Calculated properties

[r²SCAN] CoMn3Nb2 in R-3m: largest spin moment within a sphere = 2.75 μB
[r²SCAN] Pd3TaTi4 in Pmmm: largest spin moment within a sphere = 0.69 μB
[r²SCAN] PtV3Zr2 in P63/mmc: largest spin moment within a sphere = 0.77 μB
[r²SCAN] FeMoSi in Pnma: largest spin moment within a sphere = 2.43 μB, best other order less best altermagnet = -3.0 meV per magnetic atom
[r²SCAN+U] WMo2O6 in P42/mnm: largest spin moment within a sphere = 1.67 μB, best other order less best altermagnet = -41 meV per magnetic atom
[r²SCAN+rVV10] NpH3CPO5 in P-1: largest spin moment within a sphere = 0.77 μB
[r²SCAN+rVV10] NpAcTl2Se4 in P2/m: largest spin moment within a sphere = 3.73 μB
[r²SCAN+rVV10] C5H9GdN2O8 in C2221: largest spin moment within a sphere = 6.87 μB, mean spin splitting in the top 1 eV of filled states = 0.006 eV, mean spin splitting in the bottom 1 eV of empty states = 0.006 eV, best other order less best altermagnet = 0.0 meV per magnetic atom
[r²SCAN] Zn2PuLaSb2O2 in P4mm: largest spin moment within a sphere = 4.38 μB
[r²SCAN+rVV10] PuAgRbSe3 in Cmcm: largest spin moment within a sphere = 4.29 μB, best other order less best altermagnet = -21 meV per magnetic atom
[r²SCAN] AlV in Cmmm: largest spin moment within a sphere = 1.55 μB
[r²SCAN+U] 6H-A phase of NiBa3Sb2O9: largest spin moment within a sphere = 1.73 μB, best other order less best altermagnet = -9.0 meV per magnetic atom